1. monoclinic Sr5In4 in C2/m: DFT (r2SCAN) interband ε2 (0.5 eV) 48, interband ε2 (0.75 eV) 18, interband ε2 (1 eV) 17, interband ε2 (1.25 eV) 22, interband ε2 (1.5 eV) 22, interband ε2 (2 eV) 12
2. monoclinic NaGaS3 in P21: DFT (r2SCAN) hole mass (at 6° from a) 0.47 m_e, hole mass (along b) 2.3 m_e, hole mass (at 6° from the normal to the ab plane) 3.6 m_e
3. Si2AsP in R3m: r2SCAN+rVV10 bulk modulus 40 GPa
4. tetragonal YNiGa2Al4 in P4/mmm: DFT (r2SCAN) plasma frequency 4.58 eV, rms Fermi velocity 8.89 ×10⁵ m/s, resistivity times mean free path 22.0 ×10⁻¹⁶ Ω m², lowest plasma frequency 4.46 eV, highest plasma frequency 4.63 eV, resistivity times mean free path along best axis 20.6 ×10⁻¹⁶ Ω m²